First-principles data

compound, symmetry, theory, result
LaMgIn2Al, I-4m2, r²SCAN, unscreened plasma energy of free electrons 3.46 eV; least unscreened plasma energy over polarisations 3.25 eV; lowest plasmon 11.90 eV; sunlight absorbed by an opaque piece 41 %; daylight through a 10 nm film 18 %; width of hyperbolic range 0.00 eV
Sc6SeS5, "C2/m, No. 12", r²SCAN, unscreened plasma energy of free electrons 4.29 eV; least unscreened plasma energy over polarisations 3.52 eV; lowest plasmon 2.78 eV; width of clear window above plasmon 0.00 eV; plasmonic quality −ε1/ε2 at 633 nm 1.7; sunlight absorbed by an opaque piece 32 %
Li6CdIn, "Amm2, No. 38", r²SCAN, unscreened plasma energy of free electrons 4.72 eV; least unscreened plasma energy over polarisations 4.03 eV; lowest plasmon 9.84 eV; plasmonic quality −ε1/ε2 at 633 nm 0.82; sunlight absorbed by an opaque piece 27 %; daylight through a 10 nm film 35 %
Ti3MoC3, "Cmcm, No. 63", r²SCAN, unscreened plasma energy of free electrons 2.97 eV; least unscreened plasma energy over polarisations 2.71 eV; lowest plasmon 22.94 eV; sunlight absorbed by an opaque piece 46 %; daylight through a 10 nm film 25 %; width of hyperbolic range 0.00 eV
La3Ni2Cu2Si4, "Immm, No. 71", r²SCAN, unscreened plasma energy of free electrons 3.23 eV; least unscreened plasma energy over polarisations 2.62 eV; lowest plasmon 14.28 eV; sunlight absorbed by an opaque piece 49 %; daylight through a 10 nm film 36 %; width of hyperbolic range 0.00 eV
Zr3TaN4, R-3m, r²SCAN, unscreened plasma energy of free electrons 8.04 eV; least unscreened plasma energy over polarisations 7.92 eV; lowest plasmon 3.64 eV; width of clear window above plasmon 0.00 eV; plasmonic quality −ε1/ε2 at 633 nm 6.0; sunlight absorbed by an opaque piece 11 %
Li3Pd2Sn, "Fddd, No. 70", r²SCAN, unscreened plasma energy of free electrons 4.84 eV; least unscreened plasma energy over polarisations 3.98 eV; lowest plasmon 9.52 eV; plasmonic quality −ε1/ε2 at 633 nm 0.55; sunlight absorbed by an opaque piece 39 %; daylight through a 10 nm film 40 %
NaZn13, Fm-3c, r²SCAN, unscreened plasma energy of free electrons 3.83 eV; lowest plasmon 11.54 eV; plasmonic quality −ε1/ε2 at 633 nm 0.45; sunlight absorbed by an opaque piece 29 %; daylight through a 10 nm film 10 %; mean interband ε2 from 800 to 2500 nm 60
HfCu3, "Pmmn, No. 59", r²SCAN, unscreened plasma energy of free electrons 4.48 eV; least unscreened plasma energy over polarisations 3.88 eV; lowest plasmon 14.23 eV; sunlight absorbed by an opaque piece 42 %; daylight through a 10 nm film 29 %; width of hyperbolic range 0.00 eV
Li4Pt2CdZn, "P-4m2, No. 115", r²SCAN, unscreened plasma energy of free electrons 5.84 eV; least unscreened plasma energy over polarisations 5.74 eV; lowest plasmon 7.13 eV; plasmonic quality −ε1/ε2 at 633 nm 1.2; sunlight absorbed by an opaque piece 28 %; daylight through a 10 nm film 36 %
CrCo4Ni, "P4/mmm, No. 123", r²SCAN, unscreened plasma energy of free electrons 5.56 eV; least unscreened plasma energy over polarisations 4.71 eV; lowest plasmon 12.38 eV; plasmonic quality −ε1/ε2 at 633 nm 0.39; sunlight absorbed by an opaque piece 30 %; daylight through a 10 nm film 17 %
Hf2Mo2C3, C2/m, r²SCAN, unscreened plasma energy of free electrons 4.24 eV; least unscreened plasma energy over polarisations 3.27 eV; lowest plasmon 22.72 eV; sunlight absorbed by an opaque piece 48 %; daylight through a 10 nm film 22 %; width of hyperbolic range 0.00 eV
Ba2MgCu3As4, "P-4m2, No. 115", r²SCAN, unscreened plasma energy of free electrons 4.02 eV; least unscreened plasma energy over polarisations 0.80 eV; lowest plasmon 12.65 eV; sunlight absorbed by an opaque piece 57 %; daylight through a 10 nm film 41 %; width of hyperbolic range 0.81 eV
Sc4Zn3Ge, R-3m, r²SCAN, unscreened plasma energy of free electrons 3.27 eV; least unscreened plasma energy over polarisations 3.22 eV; lowest plasmon 14.27 eV; sunlight absorbed by an opaque piece 47 %; daylight through a 10 nm film 24 %; width of hyperbolic range 0.00 eV
Y5RhAg4, "P4/mmm, No. 123", r²SCAN, unscreened plasma energy of free electrons 4.58 eV; least unscreened plasma energy over polarisations 3.95 eV; lowest plasmon 11.59 eV; plasmonic quality −ε1/ε2 at 633 nm 0.52; sunlight absorbed by an opaque piece 38 %; daylight through a 10 nm film 52 %
Ti3MoCo2, "P4/mmm, No. 123", r²SCAN, unscreened plasma energy of free electrons 3.80 eV; least unscreened plasma energy over polarisations 1.61 eV; lowest plasmon 13.96 eV; sunlight absorbed by an opaque piece 40 %; daylight through a 10 nm film 17 %; width of hyperbolic range 0.00 eV
Mg3Pd4Cu, "R-3m, No. 166", r²SCAN, unscreened plasma energy of free electrons 5.84 eV; lowest plasmon 15.03 eV; plasmonic quality −ε1/ε2 at 633 nm 0.64; sunlight absorbed by an opaque piece 30 %; daylight through a 10 nm film 33 %; width of hyperbolic range 0.00 eV
PtZn2Ga, "P6_3/mmc, No. 194", r²SCAN, unscreened plasma energy of free electrons 6.35 eV; least unscreened plasma energy over polarisations 4.18 eV; lowest plasmon 15.26 eV; sunlight absorbed by an opaque piece 41 %; daylight through a 10 nm film 27 %; width of hyperbolic range 0.18 eV
AgCu2Se2, "P-3m1, No. 164", r²SCAN+rVV10, unscreened plasma energy of free electrons 3.34 eV; least unscreened plasma energy over polarisations 1.02 eV; lowest plasmon 1.87 eV; width of clear window above plasmon 0.40 eV; sunlight absorbed by an opaque piece 57 %; daylight through a 10 nm film 74 %
La2NiPdGe2, "P-6m2, No. 187", r²SCAN, unscreened plasma energy of free electrons 4.05 eV; least unscreened plasma energy over polarisations 1.96 eV; lowest plasmon 12.86 eV; plasmonic quality −ε1/ε2 at 633 nm 0.28; sunlight absorbed by an opaque piece 43 %; daylight through a 10 nm film 44 %
La2Ir4SnSb3, "P-4m2, No. 115", r²SCAN, unscreened plasma energy of free electrons 3.52 eV; least unscreened plasma energy over polarisations 2.88 eV; lowest plasmon 16.08 eV; sunlight absorbed by an opaque piece 51 %; daylight through a 10 nm film 31 %; width of hyperbolic range 0.00 eV
SrMnGaP, "P4/nmm, No. 129", r²SCAN+rVV10, unscreened plasma energy of free electrons 4.83 eV; least unscreened plasma energy over polarisations 0.68 eV; lowest plasmon 14.17 eV; plasmonic quality −ε1/ε2 at 633 nm 0.48; sunlight absorbed by an opaque piece 44 %; daylight through a 10 nm film 54 %
Ti5Mn4Ag, "P4/mmm, No. 123", r²SCAN, unscreened plasma energy of free electrons 3.64 eV; least unscreened plasma energy over polarisations 3.30 eV; lowest plasmon 11.23 eV; sunlight absorbed by an opaque piece 43 %; daylight through a 10 nm film 19 %; width of hyperbolic range 0.00 eV
Hf6CN, "P-31c, No. 163", r²SCAN, unscreened plasma energy of free electrons 2.21 eV; lowest plasmon 17.69 eV; sunlight absorbed by an opaque piece 48 %; daylight through a 10 nm film 24 %; width of hyperbolic range 0.00 eV; mean interband ε2 from 800 to 2500 nm 32